At the DFT (r2SCAN) level, Al on a lattice site next to Ga on a lattice site (Al_{Si}–Ga_{Si}) in c-Si shows an E(d = 3.85 Å) − E(nearest pair) for q = -2 (lowest found) of -0.32 eV, an E(d = 4.52 Å) − E(nearest pair) for q = -2 (lowest found) of -0.40 eV and an E(d = 5.45 Å) − E(nearest pair) for q = -2 (lowest found) of -0.43 eV.

At the DFT (r2SCAN) level, Ca2AuGa2 (C2/m, monoclinic) shows a bandwidth of hyperbolic dispersion of 0.00 eV and a mean imaginary part of the interband dielectric function from 800 to 2500 nm of 32.

At the DFT-PBEsol level, Ga5Te6 (C2/m) shows a density of 6.627 g/cm3, a mean nearest-neighbour distance of 2.800 angstrom, a unit-cell edge length a of 6.994 angstrom, a lattice parameter b of 12.10 angstrom, a unit-cell parameter c of 7.017 angstrom and a cell angle beta (conventional cell) of 109.8 deg.

According to r²SCAN+U, MnIn2SnO6 (R3, rhombohedral) (temperature: 600 K) has a cubic anharmonic force as a percentage of the harmonic force at classical thermal displacements of 22, a 4ph percentage of the scattering rate of heat-carrying modes of 9 and a wave-like tunneling share of κL in percent of 10.

According to phonons at Γ and the response to a field (r²SCAN), Ba3W2O9 (R-3c, rhombohedral) has a static dielectric constant εs (AMSET input) of 17.5 and an effective POP energy of 40 meV.

According to the study of doping limits (r²SCAN, against HSE06's band edges), PbW2O8 (P2/c, monoclinic) has an n-type Fermi-level pinning position below the conduction band edge of -0.23 eV and an E_pin(p-type) − E_VBM of 1.72 eV.

According to r²SCAN+rVV10, InSnI3 (Pnma) has a computed bandgap energy of 1.24 eV.

At the PET-MAD-S 1.6+D3(BJ) (machine-learned potential) level, PtCl3I (C2/m, monoclinic) ((001) plane strained biaxially by -1.2%) shows a minimum optical phonon frequency ω_min at the Γ point (imaginary modes negative) of 53.56 cm-1.

According to DFT (r2SCAN), Ti2RuGa2 (P4/mbm, tetragonal) (remark: metallic, and in good metals electrons carry most of the heat) has a B/G of 1.63, a speed of sound (longitudinal) of 6.30 km s⁻¹, a transverse speed of sound of 3.66 km s⁻¹, a Debye-averaged speed of sound of 4.06 km s⁻¹, a Debye characteristic temperature of 490 K and a theoretical minimum κL of 1.2 W/m·K.

At the HSE06 with spin–orbit coupling level, conduction electrons in Rh2MoO6 (P42/mnm, tetragonal) shows a Seebeck coefficient α for a doping density of 1e+18/cm³ at 300 K of -462 uV/K, a Seebeck coefficient α for a doping density of 1e+19/cm³ at 300 K of -266 uV/K, a Seebeck coefficient α for a doping density of 1e+20/cm³ at 300 K of -97 uV/K and a Seebeck coefficient α for a doping density of 1e+21/cm³ at 300 K of -47 uV/K.

At the rev-vdW-DF2 level, InGa5Te3Se3 (Cm, monoclinic) ((001) plane strained biaxially by +1%) shows a mean atomic volume of 29.3 Å^3/atom.

At the r²SCAN+rVV10 with HSE06 band edges level, Cr on Y's site in Ba2YAlSe5 (P-1) (remark: further charges may be stable) shows a spectral width of the emission at T = 300 K (h⁺ capture, initial q = -1) of 0.43 eV.

According to DFT (LDA), Na2SnGeCl6 (R3) (-1% uniaxial strain along [1-100]) has a mean atomic volume of 25.1 Å^3/atom.

At the DFT (r2SCAN) level, Dy2Pd2In (P4/mbm, tetragonal) shows a TCR at 300 K of 0.34 % per K, a resistivity ρ at T = 77 K of 7.3 μΩ cm, a 300 K resistivity of a 8 nm line along the most conductive of the three axes of 37 μΩ cm, a current-weighted electron mean free path at 300 K of 6.2 nm, a Drude lifetime τD at T = 300 K of 10 fs and an electronic contribution to the thermal conductivity at 300 K (Wiedemann–Franz law) of 21 W/m·K.

According to optB86b-vdW+SOC, PuIn2 (Fd-3m, cubic) has a magnetization M of 1.80 μB per atom.

At the r²SCAN+U+rVV10 level, C2H7FeO8P (P21/c) shows an energy above the hull (EAH) of 92 meV/atom and a density of 2.56 g/cm3.

At the DFT (r2SCAN) level, CoGaSn (C2/m, monoclinic) shows a first-neighbor distance r(Co–Ga) of 2.48 angstrom and a first-neighbor distance r(Co–Sn) of 2.61 angstrom.

According to DFT-PBEsol, Zn2Hg2SSeTe2 (Fmm2, orthorhombic) has a bulk modulus K of 53 GPa.

At the r²SCAN+U level, KCrSnO4 (Pm, monoclinic) shows an unsigned quadrupole coupling constant (QCC) of Cr of 6.11 MHz, a highest ν_NQR(Cr) of 3.08 MHz, a tin electric field gradient (Vzz) of 9.32 ×10²¹ V/m² and a Sn quadrupolar asymmetry parameter ηQ of 0.31.

At the DFT (r2SCAN) level, Ba4Sc3UO12 (Im-3m, cubic) shows a barium electric field gradient (Vzz) of 6.11 ×10²¹ V/m², a Ba quadrupolar asymmetry parameter ηQ of 0.00, an unsigned quadrupole coupling constant (QCC) of Ba of 34.9 MHz, a highest ν_NQR(Ba) of 17.4 MHz, a scandium electric field gradient (Vzz) of 3.92 ×10²¹ V/m² and a Sc quadrupolar asymmetry parameter ηQ of 0.00.

According to r²SCAN+rVV10, the (101) facet of In4As3Te (I-42m, tetragonal) (terminated by half a plane of Te, with In beneath) has a work function of 4.27 eV.

At the r²SCAN+rVV10 level, K2SBr6 (Fm-3m, cubic) shows a first-neighbor distance r(S–Br) of 2.49 angstrom and a first-neighbor distance r(K–Br) of 3.60 angstrom.

At the r²SCAN+U level, helvine (Be3Mn4Si3O12S) (temperature: 300 K) shows a κL of 13 W/m·K, an isotopically pure lattice thermal conductivity of 13 W/m·K, a lattice thermal conductivity κL for 100 nm grains of 5.4 W/m·K, a lattice contribution to the thermal diffusivity of 6.0 mm²/s, a volumetric specific heat at constant volume of 2.18 MJ/(m³ K) and a heat-capacity-weighted phonon–phonon linewidth in per cent of frequency of 1.1.

According to DFT (r2SCAN), the (110) facet of Na4SiO4 (P-1, triclinic) has a surface energy per unit area of 0.64 J/m^2.